Computed values

## Sc2ZrCo [P4/mmm]
r²SCAN results
D(E_F): 0.66 per eV per atom

## BaCaB12 [Fm-3m]
r²SCAN results
EFG tensor eigenvalue V_zz for Ba: 0.00 ×10²¹ V/m²
EFG tensor eigenvalue V_zz for Ca: 0.00 ×10²¹ V/m²
EFG tensor eigenvalue V_zz for B: -1.07 ×10²¹ V/m²
EFG asymmetry parameter η at the B site: 0.07
B quadrupolar coupling magnitude: 1.05 MHz
highest B NQR frequency: 0.526 MHz

## BaWO4 [P21/m]
r²SCAN results
occupation n_5p per Ba atom: 5.9
VBM-referenced center of mass of the occupied Ba 5p partial DOS: -10.41 eV
occupation n_5d per W atom: 3.1
VBM-referenced center of mass of the occupied W 5d partial DOS: -4.36 eV
occupation n_2p per O atom: 4.9
VBM-referenced center of mass of the occupied O 2p partial DOS: -2.54 eV

## Ba4ZrN4(011) slab [P-1]
r²SCAN results
surface energy per unit area: 0.54 J/m2

## C15H8ClFO2 [P-1]
r2SCAN+rVV10 results
elastic constant C11: 29.5 GPa
elastic constant C12: 5.5 GPa
elastic constant C13: 6.7 GPa
elastic constant C22: 23.1 GPa
elastic constant C23: 8.9 GPa
elastic constant C33: 27.0 GPa

## BaCu2BiSb [P4/nmm]
r2SCAN+rVV10 results
CIELAB lightness L*: 71
CIELAB a*: -3
color parameter b*: -6
chroma in the CIE L*a*b* colour space: 7

## Pr2ZnMnO6 [C2/m]
r2SCAN+U results
remark: 4f levels left out
computed E_gap: 2.35 eV

## InBr3 [R-3], Br vacancy
r2SCAN+rVV10 with HSE06 band edges results
(+1/-1) thermodynamic transition level above the valence band edge: 2.76 eV
(+1/-1) thermodynamic transition level below the conduction band edge: 1.05 eV

## GdAu3Al7 [R-3c]
r²SCAN results
E_f: -0.55 eV atom⁻¹

## Ba2IrPdAl4 [Amm2]
r²SCAN results
Ba 5d partial density of states at the Fermi level per eV per Ba atom: 0.63
Ir 5d partial density of states at the Fermi level per eV per Ir atom: 0.50
Pd 4d partial density of states at the Fermi level per eV per Pd atom: 0.17
Al 3p partial density of states at the Fermi level per eV per Al atom: 0.52

## K2ReBr2Cl4 [C2/m]
r2SCAN+rVV10 results
splitting between the top valence band and the next same-spin band: 0.16 eV

## Ca4ZrPd5 [P4/mmm]
r²SCAN results
elastic constant C11: 104 GPa
elastic constant C12: 65.2 GPa
elastic constant C13: 46.0 GPa
elastic constant C33: 112 GPa
elastic constant C44: 27.9 GPa
elastic constant C66: 31.6 GPa

## amorphous Si0.73B0.27O0.509N0.904
r²SCAN results
remark: a learned potential made the glass
static dielectric constant ε_0: 6.00

## Tl2AgSrCl5 [Cmc21]
r2SCAN+rVV10 results
volume per atom: 28.1 A^3/atom

## KNaO [P4/nmm], mobile electrons
r2SCAN with spin–orbit coupling results
max. power factor/τ (T = 300 K): 2.6 ×10¹⁰ W/(m K² s)
max. power factor/τ (T = 600 K): 7.1 ×10¹⁰ W/(m K² s)
max. power factor/τ (T = 900 K): 13 ×10¹⁰ W/(m K² s)

## Nb5WMn4 [P4/mmm], (101) surface, 12.0 Å film
vdW-DF2 results
DOS within ~0.2 eV of E_F: 0.743 states/eV per atom
degree of spin polarisation around E_F: -5.83 %
maximum local spin moment: 3.594 μB

## Cs3Hf12N16 [R-3m]
r2SCAN+rVV10 results
K_0: 139 GPa

## MnCr2Te6 [C2/m]
r2SCAN+rVV10 results
elastic constant C11: 42.5 GPa
elastic constant C12: 29.3 GPa
elastic constant C13: 25.9 GPa
elastic constant C22: 76.0 GPa
elastic constant C23: 18.6 GPa
elastic constant C33: 74.1 GPa

## ScZrN2 [P4/mmm], (110) surface, ending in ScZrN2 over ScZrN2
r²SCAN results
surface energy per unit area: 1.50 J/m2

## Co2Pt3(001) slab [I4/mmm], Pt termination above Co
r²SCAN results
m_loc of the uppermost Pt sites: 0.34 μB
m_loc of the uppermost Co sites: 2.26 μB

## C5H11KO8S [P21]
r2SCAN+rVV10 results
EFG tensor eigenvalue V_zz for K: 0.88 ×10²¹ V/m²
EFG asymmetry parameter η at the K site: 0.45
K quadrupolar coupling magnitude: 1.28 MHz
highest K NQR frequency: 0.659 MHz
EFG tensor eigenvalue V_zz for S: -2.88 ×10²¹ V/m²
EFG asymmetry parameter η at the S site: 0.33

## Li2NiMn(PO4)2 [Pmc21]
r2SCAN+U results
highest magnetic moment on any atom: 4.22 μB
μ_0M: 0.24 T
ferromagnetic stabilization energy relative to the lowest competing magnetic order: -14 meV per magnetic atom

## Y2ZnS4 [Pnma], interstitial S, in the growth that favours it most
r2SCAN with HSE06 band edges results
remark: further charges may be stable
defect formation enthalpy with the Fermi energy at midgap: 0.85 eV

## Li6CoF8 [Fm-3m]
r2SCAN+U results
volume per atom: 9.1 A^3/atom

## film of P3221 SiO2 (01-11) on Immm Li2PdO2 (001)
r2SCAN+rVV10 results
shortest interatomic distance across the interface: 1.64 Å

## HfNbSi [Ima2]
GGA-PBEsol results
frequency of the lowest Γ-point optical mode (negative values denote imaginary frequencies): 121.4 cm-1
electron-phonon coupling constant λ: 0.372
electron mean free path at room temperature: 5.343 nm

## RbHoSe2 [R-3m], T = 300 K
r2SCAN+rVV10 results
lattice thermal conductivity along the a axis within a single 100 nm grain: 3.1 W/m·K
lattice thermal conductivity along the b axis within a single 100 nm grain: 3.1 W/m·K
c-axis κ_ph within one 100 nm crystallite: 1.6 W/m·K

## Zn3FeCr8Se16 [R3m]
r²SCAN results
computed E_gap: 0.28 eV

## SiGe3O8 [P-4], +2.4% biaxial strain in the (001) plane
r²SCAN results
frequency of the lowest Γ-point optical mode (negative values denote imaginary frequencies): 37.30 cm-1

## Ca3InAs2N [Immm], mobile electrons
HSE06 with spin–orbit coupling results
thermopower at room temperature for a doping level of 1e+18 cm⁻³: -97 uV/K
thermopower at room temperature for a doping level of 1e+19 cm⁻³: -62 uV/K
thermopower at room temperature for a doping level of 1e+20 cm⁻³: -49 uV/K

## Bi2Se2ClI [P3m1], tellurium incorporated on the iodine sublattice (Te_I), 1 out of 4
DD-r2SCANH results
computed largest energy gap near the Fermi level: 0.857 eV
computed E_LUMO − E_HOMO: 0.000 eV
total spin moment per cell: 1 μB
maximum local spin moment: 0.380 μB

## B6H10 [Cmc21]
r2SCAN with spin–orbit coupling results
SOC-induced valence-band spin splitting: 0.00 meV
conduction-electron spin splitting: 0.00 meV